Calculated properties

Ba2TbSbO6 (Fm-3m)
functional: r2SCAN
remark: 4f moments left out
net magnetic moment: 0.00 μB per formula unit